Simulation summary

calcium uranate (CaUO4) (R-3m)
functional: r2SCAN
optical dielectric constant calculated with r2SCAN: 5.63

MgAl2SnN4 (I-42m)
functional: r2SCAN
optical dielectric constant calculated with r2SCAN: 4.90

RbNa2Cu3P2 (R-3m)
functional: r2SCAN
optical dielectric constant calculated with r2SCAN: 9.53

KSbS2 (C2/c)
functional: r2SCAN
optical dielectric constant calculated with r2SCAN: 6.81